Calculated properties

Formula; Space group; Functional; Result
Sr3Au2Ga4; C2/m; MACE-MPA-0 (machine-learned potential); "unit cell volume 449.1 Å³; number of atoms in the cell 18; volume per atom 24.95 Å³"
Cu2ZrP2; P-3m1; HSE06; "unit cell volume 77.64 Å³; number of formula units Z 1"
TaGe2; P6222; PBE; unit cell volume (9 atoms) 147.7 Å³
Sn2GeSiO8; I-4; PBEsol; "unit cell volume 242.1 Å³; number of formula units Z 2"
Zn3S2Te; P3m1; PBEsol; "unit cell volume 132.0 Å³; number of atoms in the cell 6; volume per atom 21.99 Å³"
Zr3TaMo8; R3m; r2SCAN; unit cell volume (hexagonal axes, 36 atoms) 645.0 Å³
Ge-II; -; GFN1-xTB (tight binding); "unit cell volume 76.90 Å³; number of atoms in the cell 4"
KBiSSe; R3m; r2SCAN; "unit cell volume (hexagonal axes) 346.7 Å³; number of formula units Z 3"
FeCo2Si; Fm-3m; PBEsol; "unit cell volume 172.4 Å³; number of atoms in the cell 16"
HoAgSb2; P4/nmm; r2SCAN+rVV10; "unit cell volume 191.4 Å³; number of formula units Z 2"
AuGaO2; P6_3/mmc; r2SCAN; "unit cell volume (8 atoms) 96.24 Å³; volume per atom 12.03 Å³"
Ni4InBi; F-43m; PET-OMat-S (machine-learned potential); "unit cell volume 358.1 Å³; number of formula units Z 4"
KRbLaYTe4; P2/m; PBEsol; "unit cell volume (Z = 1) 296.4 Å³; volume per atom 37.05 Å³"
Y2O2Te; I4/mmm; SevenNet-l3i5 (machine-learned potential); "unit cell volume 196.3 Å³; number of atoms in the cell 10"
In5SnAsP2Te; P1; PBEsol; "unit cell volume 297.4 Å³; number of atoms in the cell 10"
SOI2; P21/m; PBEsol+D3(BJ); "unit cell volume 207.9 Å³; number of atoms in the cell 8"